r²SCAN run on Zr4TiNi [P4/mcc] finished: DOS at the Fermi level = 1.38 per eV per atom